DFT results

RuCoW in #44
functional: r²SCAN
lowest ω_opt(Γ) (< 0 if imaginary): 119.9 1/cm

Ag2SiF6 in C2/m
functional: r2SCAN shifted to the HSE06 gap
RI at 589 nm (along b): 1.54
principal refractive index at 589 nm (axis inclined 13° to c): 1.54
real part of the refractive index at 589 nm with the electric field 52° off the a axis: 1.56

Fe₂As₃ in #167
functional: r²SCAN
volume scaling exponent of the magnetic moment: 2.50
bulk modulus of elasticity: 102 GPa

rock-salt LiF(100) on hexagonal LaBr₃(101̄1)
functional: r2SCAN+rVV10
W_sep: 0.184 J/m2
minimum interfacial distance: 2.32 Å
interface dipole Δ: -1.79 eV

In₃AgZr₄ in #123
functional: r²SCAN
bulk modulus B: 103 GPa

Hf2Sn in Pnma
functional: r²SCAN
unscreened Drude plasma energy: 2.24 eV
minimum Drude plasma frequency over polarization directions: 2.00 eV
lowest volume plasmon energy Ep: 17.29 eV
opaque-surface solar absorptance α_sol: 45 %
fraction of daylight transmitted by a 10-nm-thick film: 21 %
bandwidth of hyperbolic dispersion: 0.00 eV

BaTaNbO6 in Cm, -0.75% uniaxial strain along [001]
functional: r2SCAN+SOC
ΔE vs. the undeformed cell: 0.363 meV/atom
tension-positive uniaxial stress: -0.999 GPa

GaRuSc in #189
functional: r²SCAN
Vzz at the Sc nucleus: -2.19 ×10²¹ V/m²
(Vxx − Vyy)/Vzz at the Sc site: 0.86
abs(CQ) for Sc: 11.6 MHz
Sc NQR frequency ν_NQR (highest line): 2.30 MHz
Vzz at the Ru nucleus: 4.61 ×10²¹ V/m²
(Vxx − Vyy)/Vzz at the Ru site: 0.20

Cs₄Mn₃AsF₁₅ in #11
functional: r2SCAN+U
cell volume per atom: 18 A^3/atom

SnNi₂Mg in #194
functional: r²SCAN
σ_abs/V for a small spherical nanoparticle in water at λ = 400–700 nm: 20 μm²/μm³
σ_abs/V for a small spherical nanoparticle in water at λ = 700–1350 nm: 7.4 μm²/μm³

ZnCuYP₂ in #156
functional: r²SCAN
in-plane (ab) hole effective mass: 0.22 m0
mh* along c: 0.53 m0

CsMnIn2Cl5 in I4/mcm
functional: r2SCAN+U+rVV10
cesium 5p occupation number per atom: 6.0
centroid of the occupied Cs 5p PDOS (E_VBM = 0): -7.33 eV
manganese 3d occupation number per atom: 5.2
centroid of the occupied Mn 3d PDOS (E_VBM = 0): -3.65 eV
indium 5s occupation number per atom: 1.9
centroid of the occupied In 5s PDOS (E_VBM = 0): -2.18 eV

Ag₃TlCs₂Cl₆ in #123
functional: r2SCAN+rVV10
me* in the ab plane: 0.40 m0
electron effective mass along the c axis: 0.70 m0

ordered AlAs₀.₂Sb₀.₈ in #82, under 1 GPa pressure
functional: PET-OMat-S+D3(BJ) (machine-learned potential)
lattice thermal conductivity (κxx + κyy + κzz)/3 at 300 K: 28.20 W m-1 K-1
in-plane (⊥ c) lattice thermal conductivity at 300 K: 28.68 W m-1 K-1
c-axis lattice thermal conductivity at 300 K: 27.23 W m-1 K-1
mean κ_lat of the monoisotopic crystal at T = 300 K: 28.62 W m-1 K-1

AlNiY in #189
functional: r²SCAN
−ΔE for reaction with Mg(s): 0.02 eV per Mg atom
relative mass increase Δm/m0 for the first Mg uptake step: 46.4 %

U₃Li₃S₈ in #166
functional: r²SCAN
U atomic magnetic moment μ(U): 1.69 μ_B

ordered Mg₀.₅Hg₀.₅Se in #156, point defect V_Se, 1a site at x = 0, y = 0, z = 0.63, growth conditions giving the lowest defect formation energy
functional: r2SCAN+rVV10 with HSE06 band edges
E_form (EF at midgap): 0.98 eV

Bi₂Y₂Sr₂P in #139
functional: r2SCAN+rVV10
bulk resistivity times mean free path along the axis where the product is largest: 142 ×10⁻¹⁶ Ω m²

Ca₃SiN₃F in #15, conduction electrons
functional: r2SCAN + spin-orbit coupling
maximum power factor divided by relaxation time at 300 K with a Seebeck coefficient magnitude of at least 100 μV/K: 2.9 ×10¹⁰ W/(m K² s)
maximum power factor divided by relaxation time at 600 K with a Seebeck coefficient magnitude of at least 100 μV/K: 7.7 ×10¹⁰ W/(m K² s)

La₃NTe₃ in #12
functional: r2SCAN+rVV10
remark: elastically unstable
C46: -10.5 GPa

zinc-blende gallium arsenide, nearest-neighbor Hᵢ–Ga_As pair
functional: HSE06
binding energy (> 0 is attractive) for Fermi energy at the valence band edge: 0.91 eV
binding energy (> 0 is attractive) for Fermi energy at mid-gap: 1.60 eV
binding energy (> 0 is attractive) for Fermi energy at the conduction band edge: 0.76 eV
binding energy (> 0 is attractive) for neutral defects: 2.27 eV

Ru₂Sr₂O₇ in #36
functional: r²SCAN
formation energy per atom: -1.9 eV atom⁻¹

3R-copper aluminum oxide
functional: revPBE
cell parameter a: 2.903 Å
cell length c: 17.205 Å
experiment: a = 2.86 Å (delafossite)

Fe₁₁VLa in #44
functional: r²SCAN
mean atoms-in-molecules (AIM) basin volume for La: 19.6 Å3
mean atoms-in-molecules (AIM) basin volume for V: 11.3 Å3
mean atoms-in-molecules (AIM) basin volume for Fe: 13.5 Å3

YRh2B in P6222
functional: r²SCAN
reflection dip wavelength λ_dip: 510 nm
reflectance at the dip minimum: 47 %

SnGa₂Au₂Ba in #164
functional: r²SCAN
abs(CQ) for Ga: 29.9 MHz
Ga NQR frequency ν_NQR (highest line): 14.9 MHz
Vzz at the Sn nucleus: -2.87 ×10²¹ V/m²
(Vxx − Vyy)/Vzz at the Sn site: 0.00

AgFeSe₂O₈ in #12, at T = 300 K
functional: r2SCAN+U
frequency at which the normalised accumulated lattice thermal conductivity reaches 90%: 316 1/cm

Bi₄Sc₅ in #87
functional: r2SCAN+rVV10
Vzz at the Bi nucleus: -13.4 ×10²¹ V/m²
(Vxx − Vyy)/Vzz at the Bi site: 0.49
abs(CQ) for Bi: 136 MHz
Bi NQR frequency ν_NQR (highest line): 22.3 MHz

Er-124 (Cu₄ErBa₂O₈)
functional: r²SCAN
non-4f contribution to the total magnetic moment: 0.00 μB per formula unit

SnCo₂Mn in #123, point defect Ge_Sn, 25% Ge substitution
functional: BEEF-vdW
electronic DOS in a window of about ±0.4 eV centered on the Fermi energy: 0.520 states/eV per atom
spin polarisation near the Fermi level: 36.60 %
total magnetic moment per cell: 20.01 μ_B
max. atomic spin moment ms: 3.152 μ_B

SnZn₄P₂S₃ in #119
functional: HSEsol
calculated smallest direct band-gap energy Eg,dir: 2.16 eV
calculated fundamental gap including spin–orbit effects: 2.14 eV
density: 4.36 g/cm^3

PdFeSc₂C in #123
functional: HSE06
calculated band gap: 0.0 eV